First-principles data

Calculations on rhombohedral intermetallic Zr3TaV8 (R3m) with r2SCAN yield a magnetic moment of 0.2 μB/atom.
With r2SCAN, we obtain for monoclinic Cu2ZnSiS2Te2 (C2) (-0.75% biaxial strain in the (001) plane) (remark: without LO-TO splitting) a maximum zone-center phonon frequency (no LO-TO splitting) of 464 cm⁻¹.
With r2SCAN, we obtain for monoclinic KFePt3O8 (potassium iron platinum oxide) (Cm) a mean atomic spin moment of iron including its induced spin density of 4.88 μ_B.
With r2SCAN, we obtain for the (101) surface plane of orthorhombic TiRuSi (titanium ruthenium silicide) (Ima2) (outermost layer TiSi2, subsurface Ti) a workfunction of 4.4 eV.